First-principles data

* In2PSb (space group R3m): SevenNet-0 (machine-learned potential) conventional cell volume (hexagonal axes, 12 atoms) 376.8 Å³
* Ca6SeTe5 (space group #12): DFT (PBEsol) conventional cell volume 725.8 Å³, number of atoms in the cell 24, volume per atom 30.24 Å³
* Bi2Pd (space group I4/mmm): rev-vdW-DF2 conventional cell volume (6 atoms) 148.8 Å³
* B2 RhMg: r2SCAN meta-GGA conventional cell volume (2 atoms) 29.52 Å³
* CsLiNpS3 (space group #63): r²SCAN+rVV10 conventional cell volume (Z = 4) 638.4 Å³
* Al3GaSb3P (space group R3m): optB88-vdW conventional cell volume (hexagonal axes, 24 atoms) 663.5 Å³
* CaYPd4In2 (space group #187): TM conventional cell volume 160.7 Å³, number of atoms in the cell 8
* brownmillerite Sr2Co2O5 (space group #46): r²SCAN+U+rVV10 conventional cell volume (36 atoms) 466.2 Å³
* Na3As (space group Fm-3m): r²SCANh conventional cell volume (Z = 4) 353.0 Å³
* BaSrTa2O7 (space group #71): r2SCAN meta-GGA conventional cell volume 635.4 Å³, number of formula units Z 4
* CuZnP (space group F-43m): r2SCAN meta-GGA conventional cell volume 178.3 Å³, number of formula units Z 4
* Sr2MgRh4Sn3 (space group #115): r2SCAN meta-GGA conventional cell volume (10 atoms) 217.9 Å³
* A15 V3Rh: r2SCAN meta-GGA conventional cell volume (8 atoms) 107.3 Å³
* Cs2HBr3Cl2 (space group #12): r2SCAN meta-GGA conventional cell volume (16 atoms) 565.4 Å³, volume per atom 35.34 Å³
* GdYSc2O6 (space group #31): r2SCAN meta-GGA conventional cell volume 247.6 Å³, number of atoms in the cell 20
* PdHg (space group P63/mmc): r2SCAN meta-GGA conventional cell volume 73.28 Å³, number of formula units Z 2, volume per atom 18.32 Å³
* KAcTe2O8 (space group #12): r2SCAN meta-GGA conventional cell volume 739.2 Å³, number of atoms in the cell 48
* Y4TlS2 (space group #63): r²SCAN+rVV10 conventional cell volume 695.5 Å³, number of atoms in the cell 28
* Ta4W (space group I4/m): HSE12s conventional cell volume (Z = 2) 176.4 Å³, volume per atom 17.64 Å³
* MgBe2N2 (space group #164): r2SCAN meta-GGA conventional cell volume (Z = 1) 37.85 Å³
* V7Fe6 (space group R-3m): PET-OMat-S (machine-learned potential) conventional cell volume (hexagonal axes, 39 atoms) 474.1 Å³, volume per atom 12.16 Å³
* Li2MgMn3O8 (space group #166): r²SCAN+U conventional cell volume (hexagonal axes) 412.4 Å³, number of formula units Z 3
* MgSrNF (space group #160): r2SCAN meta-GGA conventional cell volume (hexagonal axes) 215.6 Å³, number of atoms in the cell 12, volume per atom 17.97 Å³
* WRh4Zn3 (space group #123): r2SCAN meta-GGA conventional cell volume (Z = 1) 109.7 Å³, volume per atom 13.71 Å³